Calculated properties

- olivine-type CaYGaO4: DFT (r2SCAN) conventional cell volume 393.7 Å³, number of atoms in the cell 28, volume per atom 14.06 Å³
- cubic Hg4Te3Se (P-43m, cubic): PET-OMat-S (machine-learned potential) conventional cell volume 283.0 Å³, number of formula units Z 1
- monoclinic BaMnCl5 (Cc, monoclinic): r2SCAN+U+rVV10 conventional cell volume (Z = 4) 694.1 Å³, volume per atom 24.79 Å³
- tetragonal Cs3ZnH5 (I4/mcm, tetragonal): DFT (r2SCAN) conventional cell volume (Z = 4) 830.9 Å³, volume per atom 23.08 Å³
- Ti5VC6 (C2/m): DFT (r2SCAN) conventional cell volume 237.6 Å³, number of atoms in the cell 24, volume per atom 9.900 Å³
- Sr2ScNbO6 (Amm2): DFT (PBE) conventional cell volume (Z = 2) 276.6 Å³, volume per atom 13.83 Å³
- orthorhombic Ge2SSe (Pmn21, orthorhombic): optB88-vdW conventional cell volume (8 atoms) 190.1 Å³, volume per atom 23.76 Å³
- AlB2-type niobium diboride: WC conventional cell volume 27.54 Å³, number of formula units Z 1, volume per atom 9.180 Å³
- trigonal W3Mo5N8 (P3m1, trigonal): PET-OMat-S (machine-learned potential) conventional cell volume (16 atoms) 162.7 Å³
- Pb2TiZrO6 (Pmm2): optB88-vdW conventional cell volume 139.9 Å³, number of formula units Z 1
- triclinic Mg4ZrN4 (P-1, triclinic): hybrid DFT (HSE06) conventional cell volume 229.1 Å³, number of formula units Z 2
- TiSnF8 (Cmmm): r2SCAN+rVV10 conventional cell volume (Z = 2) 243.2 Å³
- monoclinic K2Mo2Br5Cl3 (C2, monoclinic): rev-vdW-DF2 conventional cell volume (24 atoms) 680.4 Å³
- hexagonal HfMo (P-6m2, hexagonal): MACE-MPA-0 (machine-learned potential) (remark: doubtful: it relaxed to a cell whose proportions differ from the given one's by over 8%) conventional cell volume 37.10 Å³, number of atoms in the cell 2
- Ca2CuH5 (Ama2): r2SCAN+rVV10 conventional cell volume 363.2 Å³, number of atoms in the cell 32, volume per atom 11.35 Å³
- rhombohedral InScO3 (R3c, rhombohedral): CHGNet 0.3.0 (machine-learned potential) conventional cell volume (hexagonal axes, Z = 6) 377.7 Å³, volume per atom 12.59 Å³
- ZnIn2SiAs4 (I-42m): r2SCAN+rVV10 conventional cell volume (16 atoms) 392.6 Å³
- monoclinic CsZnInBr2Cl4 (C2, monoclinic): PET-OMat-S (machine-learned potential) conventional cell volume (Z = 2) 624.9 Å³
- hexagonal Cs2AgBi (P63/mmc, hexagonal): HSEsol conventional cell volume 334.6 Å³, number of formula units Z 2
- tetragonal Ti2PtAu (P4/mmm, tetragonal): DFT (PBEsol) conventional cell volume 62.22 Å³, number of atoms in the cell 4, volume per atom 15.56 Å³
- monoclinic Mg2Pb5S5Se2 (Cm, monoclinic): DFT (r2SCAN) conventional cell volume 697.1 Å³, number of atoms in the cell 28
- trigonal copper aluminum oxide (P3m1, trigonal): DFT (PBEsol) conventional cell volume (Z = 1) 43.77 Å³, volume per atom 10.94 Å³
- tetragonal CuAgIn5Sn (P4mm, tetragonal): DFT (r2SCAN) conventional cell volume 182.1 Å³, number of atoms in the cell 8
- rhombohedral In4AlPAs4 (R3m, rhombohedral): r2SCAN+rVV10 conventional cell volume (hexagonal axes) 793.5 Å³, number of formula units Z 3, volume per atom 26.45 Å³
- monoclinic Bi3O4Cl (C2/c, monoclinic): DFT (r2SCAN) conventional cell volume (32 atoms) 610.9 Å³
- tetragonal MgSc2Pt2 (P4/mbm, tetragonal): DFT (PBEsol) conventional cell volume (Z = 2) 186.7 Å³, volume per atom 18.67 Å³
- trigonal Ag2InScO4 (P-3m1, trigonal): PET-MAD-S 1.6 (machine-learned potential) conventional cell volume 114.0 Å³, number of formula units Z 1
- chalcopyrite CdGeP2 (I-42d): DFT (r2SCAN) conventional cell volume (16 atoms) 359.2 Å³
- orthorhombic InBiO4 (Cmmm, orthorhombic): MACE-MPA-0 (machine-learned potential) conventional cell volume (Z = 2) 168.6 Å³
- trigonal Cs2AuAs (P3121, trigonal): DFT (r2SCAN) conventional cell volume 480.4 Å³, number of atoms in the cell 12
- RhIrZn2 (Fm-3m): DFT (r2SCAN) conventional cell volume (Z = 4) 214.7 Å³
- orthorhombic Fe3Ni3Pd2 (Cmmm, orthorhombic): DFT (PBEsol) conventional cell volume 190.4 Å³, number of atoms in the cell 16